{"compound": "spinel Sn3N4", "method": "PBEsol", "C33 [GPa]": 264, "C44 [GPa]": 130, "C66 [GPa]": 130}
{"compound": "CsPdO6Br", "space_group": "P312", "system": "on the lattice of CsPdO6I", "method": "r2SCAN", "C33 [GPa]": 50.06, "C44 [GPa]": 11.96, "Poisson's ratio ν_H in the Hill approximation": 0.261, "polycrystalline longitudinal sound velocity [km s⁻¹]": 4.169, "speed of sound (shear waves, polycrystal) [km s⁻¹]": 2.373, "Debye temperature Θ_D from the average sound velocity [K]": 302.1}
{"compound": "Sr2SbBr", "space_group": "I41/amd", "method": "r2SCAN", "C33 [GPa]": 34.20, "C44 [GPa]": 13.13, "Poisson's ratio ν_H in the Hill approximation": 0.230, "polycrystalline longitudinal sound velocity [km s⁻¹]": 3.410, "speed of sound (shear waves, polycrystal) [km s⁻¹]": 2.020, "Debye temperature Θ_D from the average sound velocity [K]": 200.6}
{"compound": "Cs2CuCl4", "space_group": "Pnma", "method": "rev-vdW-DF2", "C33 [GPa]": 26.5, "C44 [GPa]": 1.7, "C66 [GPa]": 3.9}
{"compound": "YAG (Y3Al5O12)", "method": "HSE06+D3", "C33 [GPa]": 351, "C44 [GPa]": 118, "C66 [GPa]": 118, "expt.": "C44 115 GPa (garnet, single crystal, 298 K)"}
{"compound": "CoAgCu2Al6", "space_group": "P3m1", "method": "r2SCAN", "C33 [GPa]": 284.1, "C44 [GPa]": 76.85, "Poisson's ratio ν_H in the Hill approximation": 0.229, "polycrystalline longitudinal sound velocity [km s⁻¹]": 6.719, "speed of sound (shear waves, polycrystal) [km s⁻¹]": 3.982, "Debye temperature Θ_D from the average sound velocity [K]": 534.0}
{"compound": "4H-SiC", "system": "under 7.5 GPa pressure", "method": "r2SCAN", "C33 [GPa]": 623.6, "C44 [GPa]": 177.3, "Poisson's ratio ν_H in the Hill approximation": 0.178, "polycrystalline longitudinal sound velocity [km s⁻¹]": 12.70, "speed of sound (shear waves, polycrystal) [km s⁻¹]": 7.950, "Debye temperature Θ_D from the average sound velocity [K]": 1210, "expt.": "SiC (4H, P63mc) at ambient pressure: C33 547 GPa (single crystal, Brillouin scattering), C44 163 GPa (300 K), Poisson's ratio 0.21 (298 K), longitudinal speed of sound 13.5 km/s, Debye temperature 1300 K (300 K); SiC (phase not stated) at ambient pressure: transverse speed of sound 7.3 km/s"}
{"compound": "SrAuSb", "space_group": "P-6m2", "method": "PBEsol", "C33 [GPa]": 58.78, "C44 [GPa]": 23.69, "Poisson's ratio ν_H in the Hill approximation": 0.271, "polycrystalline longitudinal sound velocity [km s⁻¹]": 3.360, "speed of sound (shear waves, polycrystal) [km s⁻¹]": 1.883, "Debye temperature Θ_D from the average sound velocity [K]": 207.1}
{"compound": "Hf5In", "space_group": "P-62m", "method": "PBEsol", "C33 [GPa]": 202.2, "C44 [GPa]": 57.16, "direction-averaged ω_p [eV]": 2.863, "ω_p (basal plane) [eV]": 2.785, "c-axis Drude plasma frequency [eV]": 3.012, "ρ_0λ averaged over transport directions [10⁻¹⁶ Ω m²]": 20.07}
{"compound": "Cr2AlC MAX phase", "method": "PBE+D3", "C33 [GPa]": 380, "C44 [GPa]": 146, "C66 [GPa]": 149}
{"compound": "LaTlSeTe", "space_group": "R3m", "method": "HSE06", "C33 [GPa]": 42.92, "C44 [GPa]": 19.15, "Poisson's ratio ν_H in the Hill approximation": 0.257, "polycrystalline longitudinal sound velocity [km s⁻¹]": 2.877, "speed of sound (shear waves, polycrystal) [km s⁻¹]": 1.646, "Debye temperature Θ_D from the average sound velocity [K]": 166.0}
{"compound": "C4Cl3CoO4Pb", "space_group": "R3", "method": "rVV10", "C33 [GPa]": 25.81, "C44 [GPa]": 4.40, "Poisson's ratio ν_H in the Hill approximation": 0.313}